Mg2Zn4Se5S in P1 by r²SCAN => cell volume (12 atoms) 279.7 Å³
TiAuIn2 in P4/mmm by MACE-MPA-0 (machine-learned potential) => unit-cell volume (Z = 1) 78.06 Å³, volume per atom 19.52 Å³
Nd8As7AtO32 in P1 by r²SCAN => cell volume V (Z = 1) 647.0 Å³
ScNiSn in Pnma by r²SCAN => cell volume (Z = 4) 215.9 Å³
MgZnO2 in R3m by MACE-MPA-0 (machine-learned potential) => cell volume V (hexagonal axes) 147.6 Å³, number of atoms in the cell 12
Pb3Mg2S3Se2 in R3m by HSE => unit-cell volume (hexagonal axes) 721.2 Å³, number of formula units Z 3
WB6O12 in R-3 by r²SCAN => unit-cell volume (hexagonal axes, Z = 3) 803.1 Å³
NaLiS in F-43m by GGA-PBE => volume of the unit cell 239.9 Å³, number of formula units Z 4
Li3Ni3AgO8 in R-3m by PET-OMat-S (machine-learned potential) => cell volume V (hexagonal axes, Z = 3) 440.9 Å³
Sr3MgO4 in Cmmm by r²SCAN => cell volume V 245.0 Å³, number of formula units Z 2, volume per atom 15.31 Å³
Au2GaAlSe4 in I-42m by GGA-PBEsol => cell volume V (16 atoms) 385.4 Å³, volume per atom 24.09 Å³
RuBr2 in P-3m1 by rev-vdW-DF2 => cell volume V 68.58 Å³, number of atoms in the cell 3
CuAgB2C8N8 in F-43m by GGA-PBEsol => conventional cell volume 1352 Å³, number of atoms in the cell 80
Li8Mn8Ga9SbTe24 in I-4m2 by HSE => unit cell volume 3060 Å³, number of atoms in the cell 100, volume per atom 30.60 Å³
Heusler TaRu2Al in Fm-3m by PET-OMAD-S (machine-learned potential) => volume of the conventional unit cell 229.2 Å³, number of atoms in the cell 16
SnGe2 in Imm2 by PBE+D3 => cell volume (Z = 4) 334.7 Å³